When orthorhombic CuGeO3 [Pmma] is calculated with r²SCAN+U+rVV10, the volume of the unit cell (Z = 2) is 116.4 Å³ and the volume per atom is 11.64 Å³.

When AgI3 [R-3m] is calculated with GFN1-xTB (tight binding), the volume of the unit cell (hexagonal axes) is 459.6 Å³ and the number of atoms in the cell is 12.

We ran r²SCAN+rVV10 on CaMgAsBr [R-3m] and found that its unit cell volume (hexagonal axes) is 637.7 Å³, its number of formula units Z is 6 and its volume per atom is 26.57 Å³.

When Re<sub>2</sub>SSe<sub>3</sub> [P3m1, #156] is calculated with LDA, the unit cell volume is 107.6 Å³, the number of formula units Z is 1 and the volume per atom is 17.93 Å³.